Simulation summary

Zr<sub>3</sub>CoZn in P4/mmm; r²SCAN (remark: the magnetic order is undecided); total magnetic moment 0.00 μB/formula unit
PtGaO<sub>4</sub> in I4<sub>1</sub>md; r²SCAN; net moment 1.00 μB/formula unit
LuCoGa<sub>4</sub>Al in P4/mmm; r²SCAN; magnetic moment per formula unit 0.00 μB
BaTl<sub>2</sub>Pb<sub>4</sub> in C2/m; r²SCAN; net moment 0.00 μB per formula unit